Within GGA-PBEsol, Ga<sub>2</sub>InBP<sub>3</sub>Sb (space group Amm2, #38) (remark: doubtful) is found to have a static dielectric constant of 14.1. wurtsalt ZrZnN<sub>2</sub> was studied in r²SCAN, where its static dielectric constant equals 36.6. palladium selenate (space group C2/c, #15) was studied in r²SCAN, where its static dielectric constant equals 5.7. CdC2O2N2H6I2 (space group P-1) was studied in r²SCAN and r²SCAN+rVV10, where its static dielectric constant equals 6.1. RbCs<sub>3</sub>S<sub>2</sub> (space group P-4m2, #115) (external pressure of 1.5 GPa) was studied in GGA-PBEsol, where its static dielectric constant equals 6.5. Within r²SCAN, barium aluminum niobate (space group Fm-3m, #225) (+3% strain applied along the [111] axis) is found to have a static dielectric constant of 34.2. HfTi3Si2C6 (space group P3m1) (+1.5% biaxial strain in the (0001) plane, other dimensions held) was studied in r²SCAN (remark: doubtful), where its static dielectric constant equals 21.1. Ca2AlTaO6 (space group P21/c) was studied in r²SCAN, where its static dielectric constant equals 21.3. In experiments on Ca(Al0.5Ta0.5)O3 (alloy, perovskite, P21/c), the static permittivity is 20 (ceramic, microwave frequency).